{"formula": "rhombohedral Mn2FeTaO6", "sg": "#146", "xc": "r2SCAN+U", "cell volume V (hexagonal axes, Z = 3) [Å³]": 334.8}